Crystal & Symmetry & Case & experiment & Theory & Result \\
\hline
face-centered cubic iridium & - & +1.2% strain applied along the [001] axis & unstrained Ir (fcc, Fm-3m): density = 22.65 g/cm³ (0 K) & DFT (PBEsol) & calculated density 22.60 g/cm3; mean nearest-neighbor separation 2.700 Å; shortest Ir nearest-neighbour distance 2.700 Å; longest center-to-vertex distance in the Ir coordination polyhedron 2.720 Å; mean lateral strain ε_lat -0.322 % \\
tetragonal UCuAs2 & P4/nmm, #129 & - & density = 10.04 g/cm³ (tetragonal) & r2SCAN meta-GGA & calculated density 9.87 g/cm3; crystal binding energy relative to isolated atoms 4.45 eV/atom \\
KNa2Ag2Cl5 & I4/mmm & - & - & r2SCAN meta-GGA & calculated density 3.40 g/cm3; crystal binding energy relative to isolated atoms 3.03 eV/atom \\
KCo3O6 & P-31m & - & - & r2SCAN meta-GGA & calculated density 4.00 g/cm3; crystal binding energy relative to isolated atoms 4.58 eV/atom \\
hexagonal sodium arsenide & P63/mmc, #194 & - & density = 2.37 g/cm³ (Na3As type, X-ray density) & r2SCAN meta-GGA & calculated density 2.42 g/cm3; E_compound − E_competing phases -243 meV per atom; crystal binding energy relative to isolated atoms 2.08 eV/atom \\
K2PdS2 & Immm & - & - & r2SCAN+rVV10 & calculated density 3.49 g/cm3; E_compound − E_competing phases -82 meV per atom; crystal binding energy relative to isolated atoms 3.57 eV/atom \\
RbZnAlP2 & P63mc & - & - & r2SCAN meta-GGA & calculated density 3.48 g/cm3; E_compound − E_competing phases -13 meV per atom; crystal binding energy relative to isolated atoms 3.16 eV/atom \\
La3Ac2Sb3As & P63/mcm & - & - & r2SCAN meta-GGA & calculated density 7.29 g/cm3; E_compound − E_competing phases 81 meV per atom; crystal binding energy relative to isolated atoms 4.62 eV/atom; N(EF) 0.79 per eV per atom \\
hexagonal SrRh3Sb2 & P6/mmm, #191 & - & - & r2SCAN meta-GGA & calculated density 8.70 g/cm3; E_compound − E_competing phases 43 meV per atom; crystal binding energy relative to isolated atoms 4.49 eV/atom; N(EF) 0.53 per eV per atom \\
orthorhombic LiGd6ZnAl2 & Cmm2, #35 & - & - & DFT (PBE) & calculated density 6.65 g/cm3; E_compound − E_competing phases 44 meV per atom; crystal binding energy relative to isolated atoms 3.37 eV/atom; N(EF) 1.25 per eV per atom \\
trigonal Mg2OF2 & P-3m1, #164 & - & - & r2SCAN+rVV10 & calculated density 3.29 g/cm3; E_compound − E_competing phases 83 meV per atom; crystal binding energy relative to isolated atoms 5.10 eV/atom \\
rhombohedral AlCmO3 & R-3c, #167 & - & - & r2SCAN meta-GGA & calculated density 10.12 g/cm3; E_compound − E_competing phases -36 meV per atom; crystal binding energy relative to isolated atoms 6.65 eV/atom \\
orthorhombic TaW2Re & Pnma, #62 & - & - & DFT (PBE) & calculated density 18.75 g/cm3; E_compound − E_competing phases 67 meV per atom; crystal binding energy relative to isolated atoms 8.33 eV/atom; N(EF) 0.49 per eV per atom \\
TiTa4C5 & C2/m & - & - & r2SCAN+rVV10 & calculated density 12.70 g/cm3; E_compound − E_competing phases -15 meV per atom; crystal binding energy relative to isolated atoms 8.50 eV/atom; N(EF) 0.25 per eV per atom \\
Sr2MnTeO6 & Fm-3m & - & - & r2SCAN+U & calculated density 5.78 g/cm3; E_compound − E_competing phases 15 meV per atom \\
orthorhombic BaPr3O4N & Cmc21, #36 & - & - & DFT (PBE) & calculated density 6.43 g/cm3; E_compound − E_competing phases 27 meV per atom \\
hexagonal Y4Cu3Ge5 & P-6m2, #187 & - & - & r2SCAN meta-GGA & calculated density 6.39 g/cm3; E_compound − E_competing phases 23 meV per atom; crystal binding energy relative to isolated atoms 4.70 eV/atom; N(EF) 0.45 per eV per atom \\
MgAl2Te4 & R-3m & - & - & r2SCAN+rVV10 & calculated density 4.51 g/cm3; crystal binding energy relative to isolated atoms 3.42 eV/atom \\
Co2MnS6 & P21/c & - & - & DFT (PBE) & calculated density 4.91 g/cm3; E_compound − E_competing phases 26 meV per atom; crystal binding energy relative to isolated atoms 4.01 eV/atom; N(EF) 0.39 per eV per atom \\
tetragonal RaNH & I4mm, #107 & - & - & r2SCAN meta-GGA & calculated density 6.94 g/cm3; crystal binding energy relative to isolated atoms 3.47 eV/atom \\
Cs4CuAuSb2 & C2/m & - & - & r2SCAN+rVV10 & calculated density 5.41 g/cm3; E_compound − E_competing phases 25 meV per atom; crystal binding energy relative to isolated atoms 2.60 eV/atom \\
Cu2IO6 & C2 & - & - & r2SCAN+rVV10 & calculated density 6.09 g/cm3; E_compound − E_competing phases 37 meV per atom; crystal binding energy relative to isolated atoms 3.45 eV/atom \\
tetragonal PaNSe & P4/nmm, #129 & - & - & r2SCAN meta-GGA & calculated density 10.11 g/cm3; E_compound − E_competing phases -218 meV per atom; crystal binding energy relative to isolated atoms 6.58 eV/atom \\
cubic Mn7O8 & Fm-3m, #225 & - & - & PBE+U & calculated density 4.79 g/cm3 \\